Compound  Symmetry  Method  Result
cobalt gold oxide (CoAuO<sub>2</sub>)  R-3m  r2SCAN+U  volume of the conventional unit cell (hexagonal axes, 12 atoms) 131.9 Å³
FeNi<sub>6</sub>Rh intermetallic  P4/mmm  r2SCAN meta-GGA  volume of the conventional unit cell 89.68 Å³; number of atoms in the cell 8
NiAgCo2  P4mm  SevenNet-0 (machine-learned potential)  unit-cell volume (Z = 1) 50.03 Å³
ScCu<sub>4</sub>Zn intermetallic  F-43m  LDA+U  unit cell volume (24 atoms) 308.9 Å³
Zr<sub>4</sub>RhGa intermetallic  I422  r2SCAN meta-GGA  unit-cell volume 239.0 Å³; number of atoms in the cell 12
Pb2MgSe2Te  Immm  DFT (PBEsol)  unit-cell volume (12 atoms) 328.1 Å³
B2 N1 P1  R3m  DFT (PBEsol)  unit-cell volume (hexagonal axes) 104.6 Å³; number of formula units Z 3
HgTe (mercury telluride)  Pm-3n  r2SCAN meta-GGA  unit cell volume 533.9 Å³; number of formula units Z 6
CaPd<sub>3</sub>Au<sub>2</sub> intermetallic  P6/mmm  MS-B86bl  volume of the unit cell (Z = 1) 113.0 Å³
fluorite zirconium dioxide  -  DFT (PBE)  cell volume 133.9 Å³; number of formula units Z 4
Mg<sub>2</sub>AgAl intermetallic  I4/mmm  r2SCAN meta-GGA  unit cell volume 148.2 Å³; number of atoms in the cell 8
hexagonal close-packed palladium  -  DFT (PBEsol)  unit cell volume (2 atoms) 29.19 Å³
C1 Ge9 Sn2  P3m1  N12  unit cell volume (Z = 1) 275.4 Å³; volume per atom 22.95 Å³
ZnTe  P6422  DFT (PBEsol)  unit cell volume 150.9 Å³; number of atoms in the cell 6
Pm2TbIn3Te6  C2/m  r2SCAN+rVV10  cell volume V (Z = 2) 817.4 Å³
lanthanum lutetium cobalt silicide (LaLu<sub>3</sub>Co<sub>4</sub>Si<sub>4</sub>)  I4mm  PET-OMat-S (machine-learned potential)  unit cell volume (24 atoms) 415.6 Å³
SiC (silicon carbide)  P3m1  non-SCC DFTB (tight binding)  unit cell volume 105.4 Å³; number of formula units Z 5
ruthenium titanium tantalum oxide (RuTiTaO<sub>6</sub>)  P4<sub>2</sub>nm  r2SCAN meta-GGA  cell volume (18 atoms) 198.7 Å³
Ba<sub>2</sub>Au intermetallic  C2/m  r2SCAN+rVV10  unit cell volume (Z = 4) 517.1 Å³; volume per atom 43.09 Å³
NbGa intermetallic  Cmcm  r2SCAN+SOC  unit cell volume 131.8 Å³; number of atoms in the cell 8
AlB2-type ZrB2  P6/mmm  DFT (PBEsol)  cell volume 30.27 Å³; number of atoms in the cell 3; volume per atom 10.09 Å³
Ba1 S1 Se1 Te1  Pmm2  PET-MAD-S 1.6 (machine-learned potential)  unit cell volume 120.9 Å³; number of atoms in the cell 4
Cd4 Hg1 Se4 Te1  Imm2  vdW-DF3-opt2  volume of the conventional unit cell 608.1 Å³; number of formula units Z 2
strontium titanium hafnium oxide (Sr<sub>3</sub>Ti<sub>2</sub>HfO<sub>9</sub>)  P-3m1  DFT (PBEsol)  cell volume V (15 atoms) 186.6 Å³
NaCdIn<sub>2</sub> intermetallic  R-3m  r2SCAN+rVV10  volume of the conventional unit cell (hexagonal axes) 859.3 Å³; number of formula units Z 9; volume per atom 23.87 Å³
silver vanadium fluoride (AgVF<sub>7</sub>)  Cmcm  r2SCAN+U  volume of the unit cell (Z = 4) 583.2 Å³
rhodium silicide (RhSi<sub>64</sub>)  P-43m  r2SCAN meta-GGA  unit-cell volume 1294 Å³; number of atoms in the cell 65
scandium magnesium hydride (Sc<sub>3</sub>MgH<sub>4</sub>)  P4/mmm  DFT (PBE)  unit cell volume (8 atoms) 102.3 Å³
Pb3 S1 Se2  C2/m  r2SCAN meta-GGA  conventional cell volume (Z = 2) 342.6 Å³
cesium sodium gold chloride (Cs<sub>2</sub>NaAuCl<sub>6</sub>)  I4/mmm  MACE-MPA-0+D3(BJ) (machine-learned potential)  volume of the conventional unit cell 605.9 Å³; number of formula units Z 2
TaVFe<sub>4</sub>Ga<sub>2</sub> intermetallic  I4/mmm  MACE-MPA-0 (machine-learned potential)  volume of the unit cell 201.6 Å³; number of formula units Z 2
chalcopyrite silver indium telluride  -  DFT (PBEsol)  unit cell volume (16 atoms) 528.1 Å³